Compound; Functional; Remark; Conduction band offset E_c(second layer) − E_c(first layer) [eV]
lead titanate/NaTa₀.₅Sb₀.₅O₃ heterostructure on Ba₀.₅Pb₀.₅TiO₃(001); a dielectric-dependent hybrid+SOC; this method failed a lab check: barrier for electrons; 0.847